DFT results

Formula; Space group; System; Theory; Result
InPd; R-3m; -; AM05; "resistivity times mean free path, ρλ (in the basal plane) 12.34 10⁻¹⁶ Ω m²; resistivity times mean free path, ρλ (along c) 7.654 10⁻¹⁶ Ω m²"
rhodium aluminide; P4/mmm; -; r2SCAN; "resistivity times mean free path, ρλ (in the basal plane) 17.29 10⁻¹⁶ Ω m²; resistivity times mean free path, ρλ (along c) 17.17 10⁻¹⁶ Ω m²"
GaLaCa2N; P4/mmm; -; PBEsol; "resistivity times mean free path, ρλ (in the basal plane) 16.82 10⁻¹⁶ Ω m²; resistivity times mean free path, ρλ (along c) 22.10 10⁻¹⁶ Ω m²; Poisson's ratio (Hill average) 0.236; longitudinal speed of sound in a polycrystal 5.066 km/s; transverse speed of sound in a polycrystal 2.977 km/s; elastic Debye temperature 345.2 K"
AlInSc4; P-6m2; -; PBEsol; "resistivity times mean free path, ρλ (in the basal plane) 18.96 10⁻¹⁶ Ω m²; resistivity times mean free path, ρλ (along c) 8.536 10⁻¹⁶ Ω m²; Poisson's ratio (Hill average) 0.246; longitudinal speed of sound in a polycrystal 5.681 km/s; transverse speed of sound in a polycrystal 3.296 km/s; elastic Debye temperature 391.6 K"
Al2ZnCuLa; I-4m2; -; PBEsol; "resistivity times mean free path, ρλ (in the basal plane) 13.72 10⁻¹⁶ Ω m²; resistivity times mean free path, ρλ (along c) 11.46 10⁻¹⁶ Ω m²; Poisson's ratio (Hill average) 0.414"
CoIrW2; P4/mmm; at the lattice parameters of W2IrRh; r2SCAN; "resistivity times mean free path, ρλ (in the basal plane) 7.674 10⁻¹⁶ Ω m²; resistivity times mean free path, ρλ (along c) 13.81 10⁻¹⁶ Ω m²"